Calculated properties

## VAgBaF6 [P-31c, trigonal]
PBE+U results
remark: another spin order may be lower
magnetic moment per formula unit: 2.00 μB

## Er3NiGaS7 [P63]
r2SCAN+rVV10 results
remark: 4f moments left out
magnetic moment: 0.00 μB per formula unit

## Co7Mo6 [R-3m, rhombohedral]
r2SCAN+rVV10 results
net magnetic moment: 11.48 μB/formula unit

## CsCuO [Cmcm]
hybrid DFT (HSE06) results
net magnetic moment: 0.00 μB/formula unit

## potassium disulfide [P-62m, hexagonal]
r2SCAN+rVV10 results
net magnetic moment per f.u.: 0.00 Bohr magnetons

## CsCl-type neptunium arsenide
DFT-PBEsol results
net magnetic moment per f.u.: 3.89 Bohr magnetons

## Sr2Ca3O5 [R-3m]
DFT (r2SCAN) results
net magnetic moment: 0.00 μB per formula unit

## lithium molybdenum selenide [P63/m, hexagonal]
r2SCAN+rVV10 results
total magnetic moment: 0.00 μB/formula unit